Simulation summary

Q: What does PET-OMAD-S+D3(BJ) (machine-learned potential) give for SnWO₅ (tin tungsten oxide) (space group No. 107)?
A: The volume of the unit cell (Z = 2) is 257.3 Å³ and the volume per atom is 18.38 Å³.

Task: estimate the r2SCAN meta-GGA result for Al₂VO₅ (aluminum vanadium oxide) (space group No. 63).
Answer: unit cell volume (Z = 4) 320.3 Å³

Q: What does DFT (PBEsol) give for IrPd₂NiSi₄ (iridium palladium nickel silicide) (space group No. 6)?
A: The unit cell volume (Z = 1) is 110.5 Å³.

Q: What does r2SCAN meta-GGA give for Sn5SSe2Te2 (space group R-3m)?
A: The volume of the conventional unit cell (hexagonal axes) is 856.2 Å³ and the number of formula units Z is 3.

Q: What does r2SCAN meta-GGA give for K2Sr2NpO6 (space group C2/m)?
A: The unit-cell volume is 417.6 Å³ and the number of atoms in the cell is 22.

Task: estimate the r2SCAN meta-GGA result for MnPt₆Cu intermetallic (space group No. 225).
Answer: conventional cell volume 470.4 Å³, number of atoms in the cell 32 and volume per atom 14.70 Å³

Q: What does DFT-LDA give for As₂BaO₁₁Sb₂ (space group No. 166)?
A: The unit cell volume (hexagonal axes, 48 atoms) is 726.6 Å³.

Q: What does GFN1-xTB (tight binding) give for SnGe (space group F-43m)?
A: The unit cell volume is 226.2 Å³, the number of atoms in the cell is 8 and the volume per atom is 28.28 Å³.

Q: What does PBEsol+D3(BJ) give for KMgP (potassium magnesium phosphide) (space group No. 129)?
A: The conventional cell volume (6 atoms) is 139.6 Å³.

Q: What does r2SCAN meta-GGA give for Rb2BeF4 (space group Pnma)?
A: The unit cell volume (28 atoms) is 455.6 Å³.

Q: What does r2SCAN+U+rVV10 give for Cu₂CoI₄ (copper cobalt iodide) (space group No. 121)?
A: The unit cell volume (14 atoms) is 421.7 Å³.

Q: What does PET-OMAD-S (machine-learned potential) give for sodium hydride (space group No. 194)?
A: The unit cell volume (4 atoms) is 55.80 Å³.

Task: estimate the PET-OMat-S (machine-learned potential) result for CNb₃Sb (space group No. 63).
Answer: unit cell volume 333.7 Å³, number of formula units Z 4 and volume per atom 16.69 Å³

Task: estimate the optB86b-vdW result for Al₂STe₂ (space group No. 59).
Answer: unit cell volume (Z = 2) 289.5 Å³

Q: What does HSE06 hybrid DFT give for Cs₂NaRhF₆ (cesium sodium rhodium fluoride) (space group No. 225)?
A: The volume of the unit cell (Z = 4) is 681.0 Å³ and the volume per atom is 17.03 Å³.

Task: estimate the HSE06 hybrid DFT result for Co₅PtCu intermetallic (space group No. 107) (remark: doubtful: the cell isn't fully relaxed).
Answer: cell volume V 173.0 Å³ and number of atoms in the cell 14

Q: What does r2SCAN+D3(BJ) give for HfZr₂S₆ (hafnium zirconium sulfide) (space group No. 162)?
A: The unit-cell volume is 202.7 Å³ and the number of formula units Z is 1.

Q: What does HSE06 hybrid DFT give for CaZnBiH (space group P3m1)?
A: The unit-cell volume (Z = 1) is 83.83 Å³ and the volume per atom is 20.96 Å³.

Q: What does r2SCAN meta-GGA give for Co₂CuAl₄ intermetallic (space group No. 139)?
A: The cell volume (Z = 2) is 185.8 Å³.

Task: estimate the r2SCAN meta-GGA result for Cu2CdO4 (space group I41/amd).
Answer: unit cell volume 342.9 Å³ and number of formula units Z 4

Task: estimate the r2SCAN+U result for Na6Co2O5 (space group P42/mnm).
Answer: cell volume (26 atoms) 381.9 Å³

Q: What does r2SCAN meta-GGA give for Ba₂Cu₂Nd₂O₁₁Ti₂ (space group No. 123)?
A: The unit cell volume (19 atoms) is 241.5 Å³.

Task: estimate the r2SCAN+rVV10 result for Mg₂Ni₃Ge (magnesium nickel germanide) (space group No. 194).
Answer: cell volume (12 atoms) 159.0 Å³ and volume per atom 13.25 Å³

Task: estimate the r2SCAN meta-GGA result for FePt₂Zn intermetallic (space group No. 123).
Answer: unit cell volume (4 atoms) 56.55 Å³